Simulation summary

r2SCAN predicts that TlGeF$_{5}$ (space group C2/c) has a unit cell volume of 438.2 Å³ and a number of atoms in the cell of 28. r2SCAN gives Ag2AlBS4 (space group I-4) a conventional cell volume (16 atoms) of 298.3 Å³.